According to DFT-r2SCAN, Ba3O7Ta2 (space group I4/mmm, no. 139) has a r.m.s. amplitude of thermal vibration of Ba along the c-axis at T = 298 K of 0.074 Å, an rms vibrational amplitude of barium in a direction perpendicular to c at 298 K of 0.081 Å, a r.m.s. amplitude of thermal vibration of Ta along the c-axis at T = 298 K of 0.056 Å, an rms vibrational amplitude of tantalum in a direction perpendicular to c at 298 K of 0.052 Å, a r.m.s. amplitude of thermal vibration of O along the c-axis at T = 298 K of 0.077 Å and an rms vibrational amplitude of oxygen in a direction perpendicular to c at 298 K of 0.082 Å.